Simulation summary

r2SCAN+U predicts that Li2Ni(PO4)2 (space group Cm) has a net moment of 0.31 μB per atom.
r2SCAN+rVV10 with HSE06 band edges gives the tetragonal CuAlS2(101)/cubic Ba2MgWO6(110) heterojunction a valence offset (film less substrate) of 2.54 eV and a conduction offset (film less substrate) of 1.39 eV.
HSE06 with spin–orbit coupling gives p-type transport in CuMg14AlO16 (space group Pmmm) a highest power factor over relaxation time (300 K) of 9.3 ×10¹⁰ W/(m K² s), a highest power factor over relaxation time (600 K) of 13 ×10¹⁰ W/(m K² s) and a highest power factor over relaxation time (900 K) of 16 ×10¹⁰ W/(m K² s).
r2SCAN+rVV10 gives C11H13ClN2O (space group P-1) an elastic constant (C44) of 4.5 GPa, an elastic constant (C55) of 3.6 GPa, an elastic constant (C66) of 1.5 GPa, an elastic constant (C14) of -0.6 GPa, an elastic constant (C15) of -1.1 GPa and an elastic constant (C16) of -0.6 GPa.
r2SCAN gives Ba2Ru4Ge3As (space group Amm2) a volume of 21.2 Å³ per atom.
r2SCAN+U gives Ba2CuMgFe2F14 (space group C2/c) a site moments (Cu) of -0.76 μB and a site moments (Fe) of 4.06 μB.
r2SCAN predicts that Ca3CuAl3Ge2 (space group P-62m) has an electrons per atom (filled shells, Ge 4p) of 3.6 and a band centre from the Fermi level (filled shells, Ge 4p) of -2.32 eV.
PBEsol on HSE06 bands with spin–orbit coupling predicts that CaMgTe2 (space group R-3m) (under biaxial strain of -3.6% in the (0001) plane) has an electron mobility at 300 K (mean over directions) of 96.54 cm²/(V s), an electron mobility at 300 K (in the strained plane, on average) of 76.86 cm²/(V s), an electron mobility at 300 K (normal to the strained plane) of 135.9 cm²/(V s), a hole mobility at 300 K (mean over directions) of 94.43 cm²/(V s), a hole mobility at 300 K (in the strained plane, on average) of 120.8 cm²/(V s) and a hole mobility at 300 K (normal to the strained plane) of 41.66 cm²/(V s).